formula, symmetry, case, theory, result, experiment
cubic SrF2, Fm-3m, at 15 GPa, PBEsol, wavenumber of the lowest-lying optical phonon at the Brillouin zone centre (negative if imaginary) 299.7 1/cm; lattice thermal conductivity (κ_xx + κ_yy + κ_zz)/3 at room temperature 30.01 W/(m K); mean κ_lat of the monoisotopic crystal at room temperature 30.17 W/(m K), SrF2 (Fm-3m): thermal conductivity 8 W/(m K) (undoped)
C2HO2NS2, "P-1, no. 2", -, r2SCAN+D4, mean atomic volume 13.7 Å³ per atom, -
fcc platinum, -, -3% biaxial strain in the (001) plane, PBE, "ρ_0λ within the basal plane 3.581 10⁻¹⁶ Ω m²; bulk resistivity × MFP, c direction 3.707 10⁻¹⁶ Ω m²; elastic strain energy 22.00 meV/atom; average in-plane stress (tensile positive) -8.757 GPa", -
Rb3AgBr4, Pm-3m, -, PET-OMAD-S (machine-learned potential), incompressibility 22 GPa, -
SrPd2H3, "I4/mmm, no. 139", element: H, "PBEsol, harmonic", "lowest Γ-point optical phonon frequency (PBEsol, negative if imaginary) 109 1/cm; PBEsol wavenumber of the highest mode at q = 0 with no LO-TO correction 1056 1/cm; PBEsol frequency of the softest cell-doubling mode (negative values denote imaginary modes) -46 1/cm; PBEsol highest phonon frequency ω_max 1096 1/cm", -
yellow-phase cesium tin iodide, -, -, r2SCAN+rVV10, hole effective mass in the heaviest direction 1.21 m_e; splitting between the top two valence bands at the VBM 0.23 eV; closest approach in energy of the next band to the lowest conduction band in the vicinity of the CBM 0.00 eV; smallest energy separation to the next band among states near the valence band maximum 0.00 eV; energy of the lowest opposite-spin conduction state above the conduction band minimum 0.00 eV; energy separation between the VBM and the opposite-spin valence band edge 0.00 eV, -
HfTiNbN3, I4mm, -, MACE-MPA-0 (machine-learned potential), G_Hill 109.8 GPa; E_Hill 289.9 GPa; elastic stiffness coefficient c11 461.3 GPa; elastic stiffness coefficient c12 255.1 GPa; elastic stiffness coefficient c13 162.1 GPa; elastic stiffness coefficient c33 379.2 GPa, -
GaAlSb2, P-4m2, -, HSE06, mean atomic volume 29.1 Å³ per atom, -
Cs2MgSi4, "I222, no. 23", -, r²SCAN, mean atomic volume 42.0 Å³ per atom, -
Ni2MnSe2, Immm, -, r²SCAN, ρ_calc 6.00 g/cc; E_hull (compound itself excluded from the hull) 326 meV/atom; cohesive energy per atom 3.71 eV atom⁻¹; DOS at the Fermi level 0.63 per eV per atom, -
TlInSnTe4, "I-4, no. 82", -, r2SCAN+rVV10, ρ_calc 6.01 g/cc; E_hull (compound itself excluded from the hull) 74 meV/atom; cohesive energy per atom 2.92 eV atom⁻¹, -
TiPN3, "C2/c, no. 15", share: 14, PBE0 with 14% exact exchange, PBE0 gap (14% EXX) 2.32 eV, -